Computed values

r²SCAN with independent particles and HSE06's gap gives AsBO3 in Pna2_1 (gap: HSE06, wavelength: 355, thickness: 500) a difference in optical absorption threshold between polarizations of 0.12 eV, an optical absorption coefficient α at 355 nm of 0.00 per μm, a photovoltaic efficiency limit for an absorber thickness of 500 nm of 0.0 %, an electronic contribution to the relative permittivity at the independent-particle level of 2.70 and an Abbe number of 40.6.
DFT-r2SCAN gives Al2BaO8Ti2 in P-3 (at 600 K) a frequency below which phonons contribute 50% of κ_L in 100 nm grains of 90 1/cm and a frequency below which phonons contribute 90% of κ_L in 100 nm grains of 429 1/cm.
SevenNet-l3i5 (machine-learned potential) predicts that Cd3Cu2InMg2 in C222 (remark: doubtful: it relaxed to a cell whose proportions differ from the given one's by over 8%) has a V/N of 19 Å^3/atom.
DFT-HSE06 gives Al2Ga4InSb7 in R3m (-1.5% biaxial strain in the (0001) plane) a computed energy band gap of 0.7 eV.
r²SCAN+rVV10 predicts that Rb2ScSe4Y in P2/m has a convex hull distance ΔE_hull of 10 meV per atom, an atomisation energy per atom of 4.57 eV/atom and a D_calc of 4.49 g/cc.
HSE06 + SOC gives AsPSr2Zn in Cmc2_1 a Seebeck coefficient S of the undoped material at 900 K of -288 μV K⁻¹.
DFT-r2SCAN predicts that Na5Sn2 in R-3m has a Fermi-level DOS projected onto Sn 5s orbitals (per eV per Sn atom) of 0.017 and a Fermi-level DOS projected onto Sn 5p orbitals (per eV per Sn atom) of 0.75.
DD-r²SCANH predicts that AlN3Sc2 in C2/c has a computed E_g^dir of 2.872 eV.